Simulation summary

Q: What does r2SCAN+U give for Pd₃CuO₄ (space group Pnnm) (temperature: 300)?
A: The share of the heat-carrying phonons' scattering that is by four-phonon collisions at 300 K by the Boltzmann equation in r2SCAN+U is 9.0 %, the free path beyond which half of the heat is carried at 300 K by the Boltzmann equation in r2SCAN+U is 167.3 nm and the rise in the lattice thermal conductivity in r2SCAN+U at 300 K with one isotope of each element is 8.5 %.